Simulation summary

Q: What does r²SCAN give for Sr5Pu3O12 (space group P-62m, #189)?
A: The net spin magnetic moment including spin–orbit interaction is 9.53 μB per formula unit.